La8CdSn5 [I-4] | ab initio molecular dynamics (r2SCAN+rVV10, at a learned potential's melting point) | ΔH<sub>fus</sub> (AIMD): 203 kJ/mol | volume change on melting: -1.4 % | V<sub>solid</sub> at the calculated melting point T<sub>m</sub> (ab initio MD): 34.97 A^3/atom | melt density from ab initio molecular dynamics at the calculated melting temperature: 6.25 g/cm³ | liquid-phase diffusion constant ⟨D⟩ averaged over all atoms at the computed melting point, from DFT-MD: 0.3 10⁻⁵ cm²/s | N(E<sub>F</sub>) of the liquid at the calculated T<sub>m</sub> (AIMD): 0.91 per eV and atom
BaSn2 [P-3m1], temperature: melting, phases: both | ab initio molecular dynamics (r2SCAN, at a learned potential's melting point) | ΔH<sub>fus</sub> (AIMD): 59.7 kJ/mol | volume change on melting: 5.6 % | melt density from ab initio molecular dynamics at the calculated melting temperature: 5.14 g/cm³ | liquid-phase diffusion constant ⟨D⟩ averaged over all atoms at the computed melting point, from DFT-MD: 1.6 10⁻⁵ cm²/s | N(E<sub>F</sub>) of the liquid at the calculated T<sub>m</sub> (AIMD): 0.51 per eV and atom | V<sub>solid</sub> at the calculated melting point T<sub>m</sub> (ab initio MD): 38.19 A^3/atom